Calculated properties

GaN, defect pair of Be at the Ga position and O at the N position / r2SCAN meta-GGA / minimum computed energy of the pair at 3.23 Å relative to the pair at its shortest separation (total charge 0) 0.40 eV / minimum computed energy of the pair at 3.73 Å relative to the pair at its shortest separation (total charge 0) 0.47 eV / minimum computed energy of the pair at 3.74 Å relative to the pair at its shortest separation (total charge 0) 0.47 eV / minimum computed energy of the pair at 4.54 Å relative to the pair at its shortest separation (total charge 0) 0.51 eV
HfO2 (Pca21), C on O's site next to N on O's site / r2SCAN meta-GGA / minimum computed energy of the pair at 3.8 Å relative to the pair at its shortest separation (total charge -3) -0.09 eV
rutile SnO2 (P42/mnm), F on O's site next to a vacancy of Sn / r2SCAN meta-GGA (remark: F_O–v_Sn can rearrange into a lower defect) / minimum computed energy of the pair at 3.61 Å relative to the pair at its shortest separation (total charge -3) 1.40 eV / minimum computed energy of the pair at 3.81 Å relative to the pair at its shortest separation (total charge -3) 1.45 eV / minimum computed energy of the pair at 4.26 Å relative to the pair at its shortest separation (total charge -3) 1.64 eV / minimum computed energy of the pair at 4.67 Å relative to the pair at its shortest separation (total charge -3) 1.29 eV / minimum computed energy of the pair at 4.83 Å relative to the pair at its shortest separation (total charge -3) 1.52 eV
alpha-Al2O3, defect pair of La at the Al position and Mg at the Al position / r2SCAN meta-GGA / minimum computed energy of the pair at 3.85 Å relative to the pair at its shortest separation (total charge -1) -0.13 eV
CuAu-I ordered In0.5Ga0.5As, defect pair of Be at the Ga position and S at the As position, chemically ordered alloy / r2SCAN meta-GGA / minimum computed energy of the pair at 4.84 Å relative to the pair at its shortest separation (total charge 0) 0.17 eV / minimum computed energy of the pair at 5.01 Å relative to the pair at its shortest separation (total charge 0) 0.18 eV
Ge, defect pair of a substitutional Al dopant and a substitutional P dopant / r2SCAN meta-GGA / minimum computed energy of the pair at 4.01 Å relative to the pair at its shortest separation (total charge 0) 0.42 eV / minimum computed energy of the pair at 4.71 Å relative to the pair at its shortest separation (total charge 0) 0.48 eV / minimum computed energy of the pair at 5.68 Å relative to the pair at its shortest separation (total charge 0) 0.50 eV